Simulation summary

[r²SCAN+rVV10] hexagonal GeSb₄Te₇, +1.5% shear, axes [0001] and [11̄00]: mean distance to the nearest neighbour = 3.003 Å, shortest distance from Te to its first shell of neighbours = 2.975 Å, longest distance from Te to its first shell of neighbours = 3.180 Å
[hybrid DFT (HSE06)] VCu₃Se₃Te (R3m, rhombohedral), keeping the Cu₃VS₃Te lattice: mean distance to the nearest neighbour = 2.359 Å, mean distance from the Se site to its 4 nearest neighbours = 2.355 Å
[DFT (r2SCAN)] AuCaSr₂(0 0 1) (Pnma, orthorhombic), d_slab = 10.7 Å: mean distance to the nearest neighbour = 3.070 Å, distance between the film's outermost nuclei = 9.647 Å, shortest distance between two atoms = 2.819 Å
[DFT (r2SCAN)] Pt2NiCuAl2 (R3m), +2.25% shear strain between [1-100] and [11-20]: mean distance to the nearest neighbour = 2.471 Å, shortest distance from Al to its first shell of neighbours = 2.454 Å, longest distance from Al to its first shell of neighbours = 2.544 Å
[DFT (r2SCAN)] Ru₂B₃ (P6₃/mmc, hexagonal), +1.12% shear, axes [112̄0] and [0001]: mean distance to the nearest neighbour = 2.044 Å, shortest distance from Ru to its first shell of neighbours = 2.175 Å, longest distance from Ru to its first shell of neighbours = 2.202 Å
[DFT (r2SCAN)] NaCdAs (Pnma), (001) surface, 8.0 Å film: mean distance to the nearest neighbour = 2.745 Å, distance between the film's outermost nuclei = 6.908 Å, shortest distance between two atoms = 2.607 Å
[DFT (r2SCAN)] SnZn₂PbSe₄ (Pmmm, orthorhombic), keeping the PbZn₂SnS₄ lattice: mean distance to the nearest neighbour = 2.739 Å, mean distance from the Se site to its 6 nearest neighbours = 2.760 Å
[DFT (PBEsol)] SnRh₂Np₂ (P4/mbm, tetragonal), uniaxial [001] strain of +3%, laterally clamped: mean distance to the nearest neighbour = 2.789 Å, shortest distance from Rh to its first shell of neighbours = 2.766 Å, longest distance from Rh to its first shell of neighbours = 2.920 Å
[DFT (r2SCAN)] Cd₂Ca₃Ge₄ (C2/m, monoclinic), keeping the Ca₃In₂Ge₄ lattice: mean distance to the nearest neighbour = 2.822 Å, mean distance from the Cd site to its 4 nearest neighbours = 2.812 Å
[DFT (r2SCAN)] TiS2, sheet, on the lattice of HfS2: mean distance to the nearest neighbour = 2.478 Å, height between the outermost atoms = 2.627 Å, mean distance from the Ti site to its 6 nearest neighbours = 2.478 Å
[DFT (PBEsol)] Co4PdNi (P3m1), (11-20) surface, 3.8 Å film: mean distance to the nearest neighbour = 2.339 Å, distance between the film's outermost nuclei = 2.827 Å, shortest distance between two atoms = 2.233 Å
[DFT (r2SCAN)] Ga₂ZnHf (P4/mmm, tetragonal), keeping the TiZnGa₂ lattice: mean distance to the nearest neighbour = 2.749 Å, mean distance from the Hf site to its 12 nearest neighbours = 2.759 Å
[hybrid DFT (HSE06)] Sc6S2OSe6 (Imm2), -3.6% biaxial strain in the (001) plane, other dimensions held: mean distance to the nearest neighbour = 2.343 Å, shortest distance from Sc to its first shell of neighbours = 1.856 Å, longest distance from Sc to its first shell of neighbours = 2.585 Å
[DFT (PBEsol)] UIr3B2 (P6/mmm), +1.5% uniaxial strain along [0001], other dimensions held: mean distance to the nearest neighbour = 2.375 Å, shortest distance from U to its first shell of neighbours = 3.112 Å, longest distance from U to its first shell of neighbours = 3.190 Å
[DFT (PBEsol)] NiPd₃Mn₄ (I4/mmm, tetragonal), keeping the Mn₄Co₃Ni lattice: mean distance to the nearest neighbour = 2.432 Å, mean distance from the Pd site to its 8 nearest neighbours = 2.461 Å
[DFT (PBEsol)] Pd₂GdSi(1 0 0) (Pnma, orthorhombic), d_slab = 3.7 Å: mean distance to the nearest neighbour = 2.481 Å, distance between the film's outermost nuclei = 2.902 Å, shortest distance between two atoms = 2.403 Å